Computed values

ordered Sn0.75Ge0.25O2 (space group Immm, orthorhombic); GW (G0W0@r2SCAN); calculated electronic band gap: 3.37 eV
SbY3 (space group P4_2/n, tetragonal); r2SCAN+rVV10; electronic density of states N(EF) with SO coupling: 0.75 per eV per atom